Computed values

When In-site Cd in Y<sub>3</sub>InO [Pm-3m] (1 in 8) is calculated with SCAN, the density of states within about 0.4 eV of the Fermi level is 0.560 states/eV per atom.
We ran DFT-r2SCAN on a neutral Y vacancy (site 1 of 2) in Y<sub>6</sub>InTe<sub>5</sub> [C2/m] (36-atom cell) and found that its density of states within about 0.4 eV of the Fermi level is 0.356 states/eV per atom.
When Ti<sub>3</sub>MoC<sub>3</sub>N [Cm] is calculated with DFT (LDA), the density of states within about 0.4 eV of the Fermi level is 0.368 states/eV per atom.
When neutral Pt on the As site in YPt<sub>5</sub>As [P4/mmm] (28-atom cell) is calculated with DFT (LDA), the density of states within about 0.4 eV of the Fermi level is 0.399 states/eV per atom.
We ran DFT-HSE06 on Hf3As4 [I-43d] and found that its density of states within about 0.4 eV of the Fermi level is 0.112 states/eV per atom.
We ran DFT-r2SCAN on CrWN<sub>2</sub> [R3m] (spins up-up-down) and found that its density of states within about 0.4 eV of the Fermi level is 0.365 states/eV per atom, its spin polarisation near the Fermi level is -7.17 % and its largest spin moment on one atom is 2.901 μB.
When Pb substituting for Sb in Sr2Pd4P3Sb [P-4m2] (1 in 4) is calculated with DFT-PBEsol, the density of states within about 0.4 eV of the Fermi level is 0.495 states/eV per atom.
When Mg5ZrPd3Zn3 [Imm2] is calculated with vdW-DF-cx, the density of states within about 0.4 eV of the Fermi level is 0.434 states/eV per atom.
We ran DFT-PBEsol on Pd<sub>2</sub>AlSn [P2<sub>1</sub>/c] (-0.8% uniaxial strain along [001]) and found that its density of states within about 0.4 eV of the Fermi level is 0.278 states/eV per atom, its energy relative to the unstrained cell is 0.260 meV/atom and its uniaxial stress, positive in tension is -0.777 GPa.
We ran DFT-HSE06 on Pt<sub>5</sub>Ni [Amm2] and found that its density of states within about 0.4 eV of the Fermi level is 0.645 states/eV per atom, its spin polarisation near the Fermi level is -40.49 % and its largest spin moment on one atom is 1.473 μB.
When Ti<sub>2</sub>NbSn [P4/mmm] is calculated with rVV10, the density of states within about 0.4 eV of the Fermi level is 0.904 states/eV per atom.
When B substituting for C (next to 3 V and 3 Zr) in Zr3VIn2C2 [P3m1] (1 in 8) is calculated with r2SCAN+D3(BJ)-ATM (remark: doubtful: the cells may be in different spin or electronic states, so their differences needn't come from the stated change), the density of states within about 0.4 eV of the Fermi level is 0.366 states/eV per atom and the net spin moment of the cell is 1.687 μB.
We ran DFT-HSE06 on La2Pd3TiGe4 [P-4m2] and found that its density of states within about 0.4 eV of the Fermi level is 0.368 states/eV per atom.
When Ag<sub>2</sub>FeBr<sub>4</sub> [Cmmm] is calculated with LAK, the density of states within about 0.4 eV of the Fermi level is 0.354 states/eV per atom, the spin polarisation near the Fermi level is -99.99 % and the largest spin moment on one atom is 3.618 μB.
When a neutral N vacancy in Ti<sub>3</sub>SiCN [P-3m1] (48-atom cell) is calculated with DFT-r2SCAN, the density of states within about 0.4 eV of the Fermi level is 0.358 states/eV per atom.
We ran vdW-DF3-opt2 on Sr<sub>2</sub>NiPt<sub>3</sub>Ge<sub>4</sub> [P-4m2] and found that its density of states within about 0.4 eV of the Fermi level is 0.548 states/eV per atom.
When Au-site Cu (site 2 of 4) in Pt<sub>2</sub>PdAu<sub>9</sub> [P4/mmm] (1 in 18) is calculated with BEEF-vdW, the density of states within about 0.4 eV of the Fermi level is 0.412 states/eV per atom.
We ran DFT-HSE06 on Mg-site Mn in Mg<sub>3</sub>Pd<sub>2</sub>AuGa<sub>3</sub> [P-62m] (1 in 9) and found that its density of states within about 0.4 eV of the Fermi level is 0.256 states/eV per atom, its spin polarisation near the Fermi level is -0.40 %, its net spin moment of the cell is 4.538 μB and its largest spin moment on one atom is 4.507 μB.
When Zr<sub>3</sub>Sc<sub>3</sub>Ru<sub>2</sub>Pd<sub>4</sub> [I4/mmm] (-1.6% biaxial strain in the (110) plane) is calculated with TM, the density of states within about 0.4 eV of the Fermi level is 0.692 states/eV per atom.
When W2Fe3As [P63/mmc] (spins 120° order) is calculated with DFT (LDA), the density of states within about 0.4 eV of the Fermi level is 1.429 states/eV per atom, the largest spin moment on one atom is 0.535 μB and the energy relative to the parallel start is 19.16 meV per Fe atom.
We ran r2SCAN+rVV10 on Nb<sub>2</sub>IrAl<sub>3</sub> [P6<sub>3</sub>/mmc] and found that its density of states within about 0.4 eV of the Fermi level is 0.511 states/eV per atom.
When Mo<sub>2</sub>Ga<sub>3</sub>Si [Fdd2] is calculated with DFT-PBEsol, the density of states within about 0.4 eV of the Fermi level is 0.394 states/eV per atom.
We ran DFT-PBEsol on Ir5Co3 [Cmmm] and found that its density of states within about 0.4 eV of the Fermi level is 1.334 states/eV per atom, its spin polarisation near the Fermi level is 0.44 % and its largest spin moment on one atom is 1.143 μB.
When La<sub>2</sub>NiP [Pnma] is calculated with DFT-HSE06, the density of states within about 0.4 eV of the Fermi level is 0.544 states/eV per atom.
We ran DFT-HSE06 on SnC<sub>8</sub>Si<sub>3</sub> [P3m1] and found that its density of states within about 0.4 eV of the Fermi level is 0.074 states/eV per atom.
When γ-nickel is calculated with DFT-r2SCAN, the density of states within about 0.4 eV of the Fermi level is 1.186 states/eV per atom, the spin polarisation near the Fermi level is -75.98 % and the largest spin moment on one atom is 0.804 μB. Measurements on it find an ordered moment of 0.6 μB (fcc, for Ni, 0 K, neutron diffraction).
We ran HISS on vanadium-site Zr (15-fold site) in V<sub>6</sub>Cr<sub>7</sub> [R-3m] (1 in 24) and found that its density of states within about 0.4 eV of the Fermi level is 0.510 states/eV per atom.
When Cr<sub>4</sub>AgHgSe<sub>8</sub> [F-43m] is calculated with DFT-r2SCAN, the density of states within about 0.4 eV of the Fermi level is 0.292 states/eV per atom, the spin polarisation near the Fermi level is 48.20 %, the shear modulus (Hill average) is 18.86 GPa, the Young's modulus (Hill average) is 52.02 GPa, the elastic constant C11 is 91.64 GPa and the elastic constant C12 is 61.61 GPa.
We ran DFT-HSE06 on a neutral Sn-on-Se antisite (3-fold site) in Cr4SnSe8 [F-43m] (26-atom cell) and found that its density of states within about 0.4 eV of the Fermi level is 0.181 states/eV per atom, its spin polarisation near the Fermi level is -15.78 %, its net spin moment of the cell is 25.44 μB and its largest spin moment on one atom is 3.363 μB.
When Sc3IrZn2 [I4/mmm] is calculated with DFT-PBEsol, the density of states within about 0.4 eV of the Fermi level is 0.598 states/eV per atom.
When MnB<sub>4</sub> (manganese tetraboride) [Immm] (spins up-up-down) is calculated with DFT-HSE06, the density of states within about 0.4 eV of the Fermi level is 0.045 states/eV per atom, the spin polarisation near the Fermi level is 3.40 % and the largest spin moment on one atom is 0.864 μB.
We ran DFT-HSE06 on Cu-site Li in L12 PdCu<sub>3</sub> [Pm-3m] (4.17% Li) and found that its density of states within about 0.4 eV of the Fermi level is 0.232 states/eV per atom.